Computed values

crystal & theory & result \\
\hline
film of PdTe$_{2}$(0001) on WSe$_{2}$(0001) & r2SCAN+rVV10 & minimum interfacial distance 3.58 Å; interface dipole Δ 0.130 eV \\
film of rock-salt NbN(100) on Pd$_{2}$Si(10$\bar{1}$0) & r2SCAN+rVV10 & minimum interfacial distance 2.17 Å; junction contact potential -1.52 eV \\
film of tetragonal YSi$_{2}$(001) on cubic CdS(110) & r2SCAN+rVV10 & minimum interfacial distance 2.54 Å; interface dipole Δ -0.19 eV \\
film of WC(11$\bar{2}$0) on Zr$_{3}$GeO$_{8}$(101) & r2SCAN+rVV10 & minimum interfacial distance 1.93 Å; interface dipole Δ 1.29 eV \\